r²SCAN+rVV10 run on monolayer WSi2N4 on Cr(110) finished: unrelaxed W_sep = 0.929 J/m^2, interfacial spacing = 2.20 Å, WF of the contact = 5.06 eV, change in E_vac after adding the 2D layer = -1.75 eV
r²SCAN+rVV10 run on monolayer WSSe (Se side down) on TaC(100) finished: unrelaxed W_sep = 0.551 J/m^2, interfacial spacing = 3.21 Å, WF of the contact = 3.608 eV, change in E_vac after adding the 2D layer = 0.856 eV